{"compound": "VCr2B2", "space_group": "P4_2/mnm", "method": "PBEsol, harmonic, at constant volume", "harmonic lattice specific heat at 298 K computed with the PBEsol functional [J/(mol K)]": 89.0}
{"compound": "filled skutterudite CaOs4Sb12", "system": "element: Ca", "method": "PBEsol, harmonic, at constant volume", "harmonic lattice specific heat at 298 K computed with the PBEsol functional [J/(mol K)]": 410}
{"compound": "Nb3GaC2", "space_group": "R3m", "method": "PBEsol, harmonic, at constant volume", "harmonic lattice specific heat at 298 K computed with the PBEsol functional [J/(mol K)]": 117.0}
{"compound": "CaGeSe2", "space_group": "R-3m", "method": "PBEsol, harmonic, at constant volume", "harmonic lattice specific heat at 298 K computed with the PBEsol functional [J/(mol K)]": 96.4}
{"compound": "CsPaO3", "space_group": "Fd-3m", "method": "PBEsol, harmonic, at constant volume", "harmonic lattice specific heat at 298 K computed with the PBEsol functional [J/(mol K)]": 108.5}
{"compound": "La4O2N2Se", "space_group": "R3m", "method": "PBEsol, harmonic, at constant volume", "harmonic lattice specific heat at 298 K computed with the PBEsol functional [J/(mol K)]": 200.7}
{"compound": "ZnBrCl", "space_group": "Pna2_1", "method": "PBEsol, harmonic, at constant volume", "harmonic lattice specific heat at 298 K computed with the PBEsol functional [J/(mol K)]": 71.1}
{"compound": "rutile-type NiF2", "method": "PBEsol, harmonic, at constant volume", "harmonic lattice specific heat at 298 K computed with the PBEsol functional [J/(mol K)]": 63.3, "experiment": "heat capacity = 64.2 J/(mol K) (rutile, 300 K)"}
{"compound": "PrPdZn4", "space_group": "P-6m2", "method": "PBEsol, harmonic, at constant volume", "harmonic lattice specific heat at 298 K computed with the PBEsol functional [J/(mol K)]": 144.6}
{"compound": "TaPtSi", "space_group": "Pnma", "system": "element: Pt", "method": "PBEsol, harmonic, at constant volume", "harmonic lattice specific heat at 298 K computed with the PBEsol functional [J/(mol K)]": 67.8}
{"compound": "K2PdAs2", "space_group": "Cmcm", "method": "PBEsol, harmonic, at constant volume", "harmonic lattice specific heat at 298 K computed with the PBEsol functional [J/(mol K)]": 120.5}
{"compound": "NaRh2As2", "space_group": "I4/mmm", "system": "element: Na", "method": "PBEsol, harmonic, at constant volume", "harmonic lattice specific heat at 298 K computed with the PBEsol functional [J/(mol K)]": 117.5}